Calculated properties

At the PBEsol+DMFT level, Cd2LaRh in Cmcm shows a max. long-lived d moment (PM state) of 0.022 Bohr magnetons, a maximum instantaneous local moment of a d shell of 1.087 Bohr magnetons and a mass enhancement factor of 1.034.